DFT results

Formula & Space group & Functional & Result \\
\hline
BaPdS2 & Cmcm & optB88-vdW & unit cell volume 415.9 Å³; number of formula units Z 4; volume per atom 26.00 Å³ \\
Nb2Mn3Al & P63/mmc & DFT (r2SCAN) & unit cell volume (Z = 2) 177.4 Å³ \\
akimotoite (MgSiO3) & R-3 & DFT-PBE & unit cell volume (hexagonal axes, 30 atoms) 271.8 Å³ \\
Hf6RePb2 & P-62m & r2SCAN+rVV10 & unit cell volume (9 atoms) 195.0 Å³; volume per atom 21.67 Å³ \\
CaZn2 & Imma & DFT-PBEsol & unit cell volume (Z = 4) 241.8 Å³ \\
Mg2V4O9 & Cc & r2SCAN+U & unit cell volume (60 atoms) 599.4 Å³ \\
Mo2Ru2CN3 & P3m1 & DFT-PBE & unit cell volume 83.92 Å³; number of formula units Z 1 \\
Ga3B2As5 & I-4m2 & BLYP & unit cell volume (Z = 2) 410.8 Å³ \\
AlB2-type BaGa2 & P6/mmm & r2SCAN+rVV10 & unit cell volume 85.14 Å³; number of atoms in the cell 3 \\
Si5Ge3 & P-43m & DFT (r2SCAN) & unit cell volume 168.1 Å³; number of formula units Z 1 \\
TiVMoRuN2 & C2 & optPBE-vdW & unit cell volume (12 atoms) 139.2 Å³ \\
NbPd3Te3 & Pnma & r2SCAN+rVV10 & unit cell volume 613.8 Å³; number of atoms in the cell 28; volume per atom 21.92 Å³ \\